Calculated properties

At the r2SCAN+rVV10 level, Ba4BiAs2 [I-42d] shows a main component Vzz of the EFG tensor at Ba of -6.70 ×10²¹ V/m², a (Vxx − Vyy)/Vzz at the Ba site of 0.56, a magnitude of the Ba quadrupole coupling constant of 38.3 MHz, a frequency of the uppermost Ba NQR line of 20.1 MHz, a main component Vzz of the EFG tensor at Bi of 1.80 ×10²¹ V/m² and a (Vxx − Vyy)/Vzz at the Bi site of 0.00.